CuZn2Ga intermetallic in Pmmn
functional: r2SCAN
E_hull: 80 meV per atom
cohesive energy per atom: 2.43 eV atom⁻¹
density of states at the Fermi level: 0.22 per eV per atom
unenhanced Sommerfeld coefficient γ: 2.04 mJ/(mol K²)
density: 7.85 g/cc

Rh2GeP in Pmc21
functional: r2SCAN
E_hull: 28 meV per atom
cohesive energy per atom: 5.22 eV atom⁻¹
density of states at the Fermi level: 0.15 per eV per atom
unenhanced Sommerfeld coefficient γ: 1.48 mJ/(mol K²)
density: 8.84 g/cc

LaRh2In4 intermetallic in Pnma
functional: r2SCAN
E_hull: 43 meV per atom
cohesive energy per atom: 4.08 eV atom⁻¹
density of states at the Fermi level: 0.61 per eV per atom
unenhanced Sommerfeld coefficient γ: 10.01 mJ/(mol K²)
density: 8.81 g/cc

ZrNiAl2 in Pnma
functional: r2SCAN
E_hull: 35 meV per atom
cohesive energy per atom: 5.02 eV atom⁻¹
density of states at the Fermi level: 0.30 per eV per atom
unenhanced Sommerfeld coefficient γ: 2.88 mJ/(mol K²)
density: 5.39 g/cc

Mg3AgIn in Pm-3m
functional: r2SCAN
E_hull: 44 meV per atom
cohesive energy per atom: 2.20 eV atom⁻¹
density of states at the Fermi level: 0.29 per eV per atom
unenhanced Sommerfeld coefficient γ: 3.40 mJ/(mol K²)
density: 4.66 g/cc

PdZr6Cl15 in Im-3m
functional: r2SCAN+rVV10
E_hull: 47 meV per atom
cohesive energy per atom: 4.70 eV atom⁻¹
density of states at the Fermi level: 0.46 per eV per atom
unenhanced Sommerfeld coefficient γ: 24.0 mJ/(mol K²)
density: 3.61 g/cc

HfTi3Bi2 intermetallic in C2/m
functional: r2SCAN
E_hull: 103 meV per atom
cohesive energy per atom: 4.30 eV atom⁻¹
density of states at the Fermi level: 0.52 per eV per atom
unenhanced Sommerfeld coefficient γ: 7.32 mJ/(mol K²)
density: 8.79 g/cc
formation enthalpy with spin-orbit coupling: -0.109 eV atom⁻¹

niobium rhodium germanide (NbRhGe) in P-6m2
functional: r2SCAN
E_hull: 77 meV per atom
cohesive energy per atom: 5.84 eV atom⁻¹
density of states at the Fermi level: 0.28 per eV per atom
unenhanced Sommerfeld coefficient γ: 1.95 mJ/(mol K²)
density: 9.73 g/cc

Ba5Sr2MgZn2 in P4/mbm
functional: r2SCAN
E_hull: 32 meV per atom
cohesive energy per atom: 1.92 eV atom⁻¹
density of states at the Fermi level: 0.83 per eV per atom
unenhanced Sommerfeld coefficient γ: 19.5 mJ/(mol K²)
density: 3.57 g/cc

copper zinc germanide (Cu8Zn2Ge) in C2/m
functional: r2SCAN
E_hull: 16 meV per atom
cohesive energy per atom: 3.49 eV atom⁻¹
density of states at the Fermi level: 0.26 per eV per atom
unenhanced Sommerfeld coefficient γ: 6.8 mJ/(mol K²)
density: 8.87 g/cc

Sc6GaSn2 in P-62m
functional: r2SCAN
E_hull: 0.0 meV per atom
cohesive energy per atom: 4.36 eV atom⁻¹
density of states at the Fermi level: 0.46 per eV per atom
unenhanced Sommerfeld coefficient γ: 9.81 mJ/(mol K²)
density: 4.62 g/cc
formation enthalpy with spin-orbit coupling: -0.635 eV atom⁻¹

calcium iridium boride (CaIr3B2) in P6/mmm
functional: r2SCAN
E_hull: 10 meV per atom
cohesive energy per atom: 6.62 eV atom⁻¹
density of states at the Fermi level: 0.16 per eV per atom
unenhanced Sommerfeld coefficient γ: 2.28 mJ/(mol K²)
density: 13.32 g/cc
formation enthalpy with spin-orbit coupling: -0.632 eV atom⁻¹

MnAg3Au12 intermetallic in P4/mmm
functional: r2SCAN
E_hull: 7 meV per atom
cohesive energy per atom: 3.40 eV atom⁻¹
density of states at the Fermi level: 0.27 per eV per atom
unenhanced Sommerfeld coefficient γ: 10.4 mJ/(mol K²)
density: 16.42 g/cc
formation enthalpy with spin-orbit coupling: -0.099 eV atom⁻¹

Pd6GeSb in P4/mmm
functional: r2SCAN
E_hull: 83 meV per atom
cohesive energy per atom: 4.23 eV atom⁻¹
density of states at the Fermi level: 0.39 per eV per atom
unenhanced Sommerfeld coefficient γ: 7.28 mJ/(mol K²)
density: 11.13 g/cc
formation enthalpy with spin-orbit coupling: -0.345 eV atom⁻¹

Ta4MnNi intermetallic in I422
functional: r2SCAN
E_hull: 83 meV per atom
cohesive energy per atom: 6.71 eV atom⁻¹
density of states at the Fermi level: 0.78 per eV per atom
unenhanced Sommerfeld coefficient γ: 10.98 mJ/(mol K²)
density: 14.65 g/cc
formation enthalpy with spin-orbit coupling: -0.100 eV atom⁻¹

PtSrAsO6 in P312
functional: r2SCAN
E_hull: 61 meV per atom
cohesive energy per atom: 4.59 eV atom⁻¹
density of states at the Fermi level: 0.35 per eV per atom
unenhanced Sommerfeld coefficient γ: 7.38 mJ/(mol K²)
density: 6.27 g/cc
formation enthalpy with spin-orbit coupling: -1.557 eV atom⁻¹